{"formula": "Sc6Mo7", "sg": "R-3m", "xc": "DFT-r2SCAN", "avg. Bader vol. (Sc) [Å^3]": 13.0, "avg. Bader vol. (Mo) [Å^3]": 24.0}
{"formula": "ZrCo5", "sg": "P6/mmm", "xc": "MACE-MPA-0 (machine-learned potential)", "V/N [Å3/atom]": 13.0}
{"formula": "Ba6CaMg", "sg": "No. 139", "xc": "MACE-MPA-0 (machine-learned potential)", "Voigt–Reuss–Hill shear modulus [GPa]": 5.56, "polycrystalline Young's modulus (Hill) [GPa]": 14.27, "elastic stiffness constant C11 [GPa]": 19.21, "elastic stiffness constant C12 [GPa]": 3.51, "elastic stiffness constant C13 [GPa]": 9.70, "elastic stiffness constant C33 [GPa]": 14.87}
{"formula": "Li4CaAs2", "sg": "No. 166", "xc": "DFT-r2SCAN", "abs(CQ) for As [MHz]": 23.4, "highest nuclear quadrupole resonance frequency of arsenic [MHz]": 11.7}
{"formula": "R-3m Ba2NF(10-14) with a Pm-3m BaNbO3(100) overlayer", "xc": "r2SCAN+rVV10", "remark": "this method failed a lab check: work of separation", "work of separation W_sep [J m⁻²]": 2.90}
{"formula": "Rb2Y3BO4N2", "sg": "No. 166", "xc": "r2SCAN+U, at the ground state's structure", "estimated energy separation from the Ce³⁺ 5d state to the conduction band minimum [eV]": 0.55}
{"formula": "Zr2V6SiGe3", "sg": "C2", "xc": "MGGAC", "net spin moment [μ_B/atom]": 0.17}
{"formula": "Li6NiF8", "sg": "No. 225", "xc": "r2SCAN+U", "effective mass of electrons [mₑ]": 11.00}
{"formula": "In8As7Sb", "sg": "No. 115", "case": "+2.4% (001) biaxial strain", "xc": "DFT-PBEsol", "V/N [Å3/atom]": 29.5}
{"formula": "potassium tetracyanothallate(III)", "sg": "No. 88", "xc": "DFT-r2SCAN", "NN C–N separation [Å]": 1.16, "NN Tl–C separation [Å]": 2.20, "NN K–N separation [Å]": 2.98}
{"formula": "Bi6Se4S2Te3", "sg": "No. 2", "xc": "rev-vdW-DF2", "E_form [eV per atom]": -0.31}
{"formula": "K9ZrTi8Te18", "sg": "No. 5", "xc": "DFT-r2SCAN", "largest local moment [Bohr magnetons]": 1.06, "saturation magnetization [T]": 0.09, "absolute spin polarisation at the Fermi level [%]": 100, "E(lowest non-FM order) − E(FM) [meV per magnetic atom]": 3}
{"formula": "TiTcO4", "sg": "P-421m", "xc": "DFT-r2SCAN", "E_form [eV per atom]": -2.49}
{"formula": "K2Fe(SO4)2·6H2O Tutton salt", "case": "(10-2) surface plane, top layer a half layer of H, then a half layer of H and H", "xc": "r2SCAN+U", "μ_loc (topmost Fe atoms) [Bohr magnetons]": 3.50}
{"formula": "Hf3Rh4Ni", "sg": "No. 123", "xc": "WC", "remark": "doubtful: the average over energy may be far from the value at the Fermi level itself, and can even change the other way", "N(E) within ~0.2 eV of EF [states/eV per atom]": 0.416}
{"formula": "BiHg4S2Cl5", "sg": "No. 4", "xc": "r2SCAN+rVV10 shifted to the HSE06 gap", "n (E ∥ b, λ = 589 nm)": 2.33, "refractive index for 589 nm light polarised at an angle of 7° to the a-axis": 2.34, "n (λ = 589 nm, E nearly ⊥ ab)": 2.56}